Simulation summary

When HfZr2VO8 (Amm2) is calculated with CHGNet 0.3.0 (machine-learned potential), the unit-cell volume (Z = 2) is 271.9 Å³ and the volume per atom is 11.33 Å³.